Calculated properties

r²SCAN with spin–orbit coupling gives hole carriers in GaPtCuO$_4$ (Imma) (remark: The undoped crystal's own electrons and holes change the coefficient by 10 μV/K or more up to 10¹⁹ per cm³ at 600 K and up to 10²⁰ at 900 K, and the second set's often at heavier doping and lower temperature too. Those values, of which some even have their sign reversed, hang on the gap, and on giving electrons and holes the same relaxation time. r2SCAN usually makes a gap too narrow. HSE06 gives these bands a gap of 1.43 eV; The holes are so heavy that they may hop rather than move in bands, which the calculation assumes) a thermopower at 900 K for a doping level of 1e+18 cm⁻³ of -305 μV K⁻¹, a thermopower at 900 K for a doping level of 1e+19 cm⁻³ of -291 μV K⁻¹, a thermopower at 900 K for a doping level of 1e+20 cm⁻³ of 27 μV K⁻¹ and a thermopower at 900 K for a doping level of 1e+21 cm⁻³ of 278 μV K⁻¹.

r²SCAN with spin–orbit coupling predicts that negative charge carriers (e⁻) in Mg$_9$Si$_5$ (P6$_3$/m) (remark: The undoped crystal's own electrons and holes change the coefficient by 10 μV/K or more up to 10¹⁹ per cm³ at 300 K, up to 10²⁰ at 600 K and up to 10²⁰ at 900 K, and the second set's often at heavier doping and lower temperature too. Those values hang on the gap, and on giving electrons and holes the same relaxation time. r2SCAN usually makes a gap too narrow. HSE06 gives these bands a gap of 0.17 eV) has a thermopower at 900 K for a doping level of 1e+18 cm⁻³ of -26 μV K⁻¹, a thermopower at 900 K for a doping level of 1e+19 cm⁻³ of -48 μV K⁻¹, a thermopower at 900 K for a doping level of 1e+20 cm⁻³ of -162 μV K⁻¹ and a thermopower at 900 K for a doping level of 1e+21 cm⁻³ of -91 μV K⁻¹.

HSE06 with spin–orbit coupling gives conduction electrons in gold gallium telluride (AuGa5Te8) (C2) a thermopower at 900 K for a doping level of 1e+18 cm⁻³ of -226 μV K⁻¹, a thermopower at 900 K for a doping level of 1e+19 cm⁻³ of -285 μV K⁻¹ and a thermopower at 900 K for a doping level of 1e+20 cm⁻³ of -142 μV K⁻¹.

HSE06 with spin–orbit coupling predicts that negative charge carriers (e⁻) in zirconium(IV) molybdate (ZrMo$_2$O$_8$) (P$\bar{3}$m1) has a thermopower at 900 K for a doping level of 1e+18 cm⁻³ of -732 μV K⁻¹, a thermopower at 900 K for a doping level of 1e+19 cm⁻³ of -534 μV K⁻¹, a thermopower at 900 K for a doping level of 1e+20 cm⁻³ of -337 μV K⁻¹ and a thermopower at 900 K for a doping level of 1e+21 cm⁻³ of -152 μV K⁻¹.

HSE06 with spin–orbit coupling gives hole carriers in NbCaF$_7$ (P2$_1$/m) a thermopower at 900 K for a doping level of 1e+18 cm⁻³ of 828 μV K⁻¹, a thermopower at 900 K for a doping level of 1e+19 cm⁻³ of 629 μV K⁻¹, a thermopower at 900 K for a doping level of 1e+20 cm⁻³ of 431 μV K⁻¹ and a thermopower at 900 K for a doping level of 1e+21 cm⁻³ of 236 μV K⁻¹.

r²SCAN with spin–orbit coupling predicts that hole carriers in Ag$_5$PO$_4$F$_2$ (Amm2) (remark: The undoped crystal's own electrons and holes change the coefficient by 10 μV/K or more up to 10¹⁸ per cm³ at 300 K, up to 10¹⁹ at 600 K and up to 10²⁰ at 900 K, and the second set's often at heavier doping and lower temperature too. Those values, of which some even have their sign reversed, hang on the gap, and on giving electrons and holes the same relaxation time. r2SCAN usually makes a gap too narrow. HSE06 gives these bands a gap of 1.47 eV) has a thermopower at 900 K for a doping level of 1e+18 cm⁻³ of -131 μV K⁻¹, a thermopower at 900 K for a doping level of 1e+19 cm⁻³ of -83 μV K⁻¹, a thermopower at 900 K for a doping level of 1e+20 cm⁻³ of 258 μV K⁻¹ and a thermopower at 900 K for a doping level of 1e+21 cm⁻³ of 168 μV K⁻¹.

HSE06 with spin–orbit coupling predicts that negative charge carriers (e⁻) in hafnium silicon telluride (HfSiTe) (P4/nmm) has a thermopower at 900 K for a doping level of 1e+18 cm⁻³ of -3 μV K⁻¹, a thermopower at 900 K for a doping level of 1e+19 cm⁻³ of -3 μV K⁻¹ and a thermopower at 900 K for a doping level of 1e+20 cm⁻³ of -3 μV K⁻¹.

r²SCAN with spin–orbit coupling gives negative charge carriers (e⁻) in GaY$_3$S$_6$ (Cmc2$_1$) a thermopower at 900 K for a doping level of 1e+18 cm⁻³ of -723 μV K⁻¹, a thermopower at 900 K for a doping level of 1e+19 cm⁻³ of -525 μV K⁻¹, a thermopower at 900 K for a doping level of 1e+20 cm⁻³ of -328 μV K⁻¹ and a thermopower at 900 K for a doping level of 1e+21 cm⁻³ of -135 μV K⁻¹.

r²SCAN with spin–orbit coupling gives electrons in Ba2ZnUO6 (Fm-3m) (remark: The undoped crystal's own electrons and holes change the coefficient by 10 μV/K or more up to 10¹⁹ per cm³ at 900 K, and the second set's often at heavier doping and lower temperature too. Those values, of which some even have their sign reversed, hang on the gap, and on giving electrons and holes the same relaxation time. r2SCAN usually makes a gap too narrow. HSE06 gives these bands a gap of 3.27 eV; The electrons are so heavy that they may hop rather than move in bands, which the calculation assumes) a thermopower at 900 K for a doping level of 1e+18 cm⁻³ of 1022 μV K⁻¹, a thermopower at 900 K for a doping level of 1e+19 cm⁻³ of -424 μV K⁻¹, a thermopower at 900 K for a doping level of 1e+20 cm⁻³ of -420 μV K⁻¹ and a thermopower at 900 K for a doping level of 1e+21 cm⁻³ of -216 μV K⁻¹.

HSE06 with spin–orbit coupling predicts that hole carriers in sulvanite VCu$_3$S$_4$ (P$\bar{4}$3m) has a thermopower at 900 K for a doping level of 1e+18 cm⁻³ of 739 μV K⁻¹, a thermopower at 900 K for a doping level of 1e+19 cm⁻³ of 540 μV K⁻¹, a thermopower at 900 K for a doping level of 1e+20 cm⁻³ of 344 μV K⁻¹ and a thermopower at 900 K for a doping level of 1e+21 cm⁻³ of 157 μV K⁻¹.

r²SCAN with spin–orbit coupling gives hole carriers in Sr$_3$Ba$_3$As$_4$P$_2$ (P$\bar{6}$2m) (remark: The undoped crystal's own electrons and holes change the coefficient by 10 μV/K or more up to 10¹⁸ per cm³ at 600 K and up to 10¹⁹ at 900 K, and the second set's often at heavier doping and lower temperature too. Those values, of which some even have their sign reversed, hang on the gap, and on giving electrons and holes the same relaxation time. r2SCAN usually makes a gap too narrow. HSE06 gives these bands a gap of 0.87 eV) a thermopower at 900 K for a doping level of 1e+18 cm⁻³ of -223 μV K⁻¹, a thermopower at 900 K for a doping level of 1e+19 cm⁻³ of 201 μV K⁻¹, a thermopower at 900 K for a doping level of 1e+20 cm⁻³ of 262 μV K⁻¹ and a thermopower at 900 K for a doping level of 1e+21 cm⁻³ of 108 μV K⁻¹.

HSE06 with spin–orbit coupling predicts that electrons in InSnSe3 (P-1) has a thermopower at 900 K for a doping level of 1e+18 cm⁻³ of 4 μV K⁻¹, a thermopower at 900 K for a doping level of 1e+19 cm⁻³ of 4 μV K⁻¹, a thermopower at 900 K for a doping level of 1e+20 cm⁻³ of 3 μV K⁻¹ and a thermopower at 900 K for a doping level of 1e+21 cm⁻³ of -6 μV K⁻¹.

HSE06 with spin–orbit coupling predicts that hole carriers in palladium(II) selenate (PdSeO$_4$) (C2/c) has a thermopower at 900 K for a doping level of 1e+18 cm⁻³ of 826 μV K⁻¹, a thermopower at 900 K for a doping level of 1e+19 cm⁻³ of 628 μV K⁻¹, a thermopower at 900 K for a doping level of 1e+20 cm⁻³ of 429 μV K⁻¹ and a thermopower at 900 K for a doping level of 1e+21 cm⁻³ of 230 μV K⁻¹.

r²SCAN with spin–orbit coupling predicts that negative charge carriers (e⁻) in GaInTeO$_6$ (P$\bar{3}$1c) has a thermopower at 900 K for a doping level of 1e+18 cm⁻³ of -461 μV K⁻¹, a thermopower at 900 K for a doping level of 1e+19 cm⁻³ of -267 μV K⁻¹ and a thermopower at 900 K for a doping level of 1e+20 cm⁻³ of -104 μV K⁻¹.

r²SCAN with spin–orbit coupling gives negative charge carriers (e⁻) in ordered LaSe$_{1.75}$S$_{0.25}$ (P1) (remark: The undoped crystal's own electrons and holes change the coefficient by 10 μV/K or more up to 10¹⁹ per cm³ at 600 K and up to 10¹⁹ at 900 K, and the second set's often at heavier doping and lower temperature too. Those values, of which some even have their sign reversed, hang on the gap, and on giving electrons and holes the same relaxation time. r2SCAN usually makes a gap too narrow) a thermopower at 900 K for a doping level of 1e+18 cm⁻³ of 144 μV K⁻¹, a thermopower at 900 K for a doping level of 1e+19 cm⁻³ of -9 μV K⁻¹ and a thermopower at 900 K for a doping level of 1e+20 cm⁻³ of -144 μV K⁻¹.

r²SCAN with spin–orbit coupling predicts that electrons in NaY(BH4)4 (Cmcm) has a thermopower at 900 K for a doping level of 1e+18 cm⁻³ of -692 μV K⁻¹, a thermopower at 900 K for a doping level of 1e+19 cm⁻³ of -494 μV K⁻¹, a thermopower at 900 K for a doping level of 1e+20 cm⁻³ of -297 μV K⁻¹ and a thermopower at 900 K for a doping level of 1e+21 cm⁻³ of -117 μV K⁻¹.

r²SCAN with spin–orbit coupling gives negative charge carriers (e⁻) in Ga$_2$In$_6$PtO$_8$ (Fm$\bar{3}$m) (remark: The undoped crystal's own electrons and holes change the coefficient by 10 μV/K or more up to 10¹⁸ per cm³ at 900 K, and the second set's often at heavier doping and lower temperature too. Those values hang on the gap, and on giving electrons and holes the same relaxation time. r2SCAN usually makes a gap too narrow. HSE06 gives these bands a gap of 1.47 eV) a thermopower at 900 K for a doping level of 1e+18 cm⁻³ of -366 μV K⁻¹, a thermopower at 900 K for a doping level of 1e+19 cm⁻³ of -205 μV K⁻¹ and a thermopower at 900 K for a doping level of 1e+20 cm⁻³ of -76 μV K⁻¹.

r²SCAN with spin–orbit coupling gives negative charge carriers (e⁻) in SnZnSbAs (Cc) (remark: The undoped crystal's own electrons and holes change the coefficient by 10 μV/K or more up to 10¹⁸ per cm³ at 600 K and up to 10¹⁹ at 900 K, and the second set's often at heavier doping and lower temperature too. Those values hang on the gap, and on giving electrons and holes the same relaxation time. r2SCAN usually makes a gap too narrow. HSE06 gives these bands a gap of 0.45 eV) a thermopower at 900 K for a doping level of 1e+18 cm⁻³ of -134 μV K⁻¹, a thermopower at 900 K for a doping level of 1e+19 cm⁻³ of -217 μV K⁻¹ and a thermopower at 900 K for a doping level of 1e+20 cm⁻³ of -176 μV K⁻¹.

HSE predicts that hole carriers in NdNaSe$_2$ (R$\bar{3}$m) has a thermopower at 900 K for a doping level of 1e+18 cm⁻³ of 747 μV K⁻¹, a thermopower at 900 K for a doping level of 1e+19 cm⁻³ of 548 μV K⁻¹, a thermopower at 900 K for a doping level of 1e+20 cm⁻³ of 351 μV K⁻¹ and a thermopower at 900 K for a doping level of 1e+21 cm⁻³ of 164 μV K⁻¹.

HSE06 with spin–orbit coupling predicts that negative charge carriers (e⁻) in Ca$_3$Ge$_2$P$_4$ (P2$_1$/c) has a thermopower at 900 K for a doping level of 1e+18 cm⁻³ of -663 μV K⁻¹, a thermopower at 900 K for a doping level of 1e+19 cm⁻³ of -465 μV K⁻¹, a thermopower at 900 K for a doping level of 1e+20 cm⁻³ of -270 μV K⁻¹ and a thermopower at 900 K for a doping level of 1e+21 cm⁻³ of -90 μV K⁻¹.

r²SCAN with spin–orbit coupling gives electrons in RhSi (Pnma) (remark: The undoped crystal's own electrons and holes change the coefficient by 10 μV/K or more up to 10²¹ per cm³ at 300 K, up to 10²¹ at 600 K and up to 10²¹ at 900 K, and the second set's often at heavier doping and lower temperature too. Those values hang on the overlap, and on giving electrons and holes the same relaxation time. HSE06 gives these bands no gap) a thermopower at 900 K for a doping level of 1e+18 cm⁻³ of -20 μV K⁻¹, a thermopower at 900 K for a doping level of 1e+19 cm⁻³ of -20 μV K⁻¹, a thermopower at 900 K for a doping level of 1e+20 cm⁻³ of -21 μV K⁻¹ and a thermopower at 900 K for a doping level of 1e+21 cm⁻³ of -26 μV K⁻¹.